Simulation summary

r2SCAN+D3 run on Cu3I4 (space group P-43m) finished: net moment = 0.00 μB/formula unit